Computed values

tetragonal Ca2LaSc (P4mm, #99); r²SCAN; conventional cell volume: 147.2 Å³; number of formula units Z: 1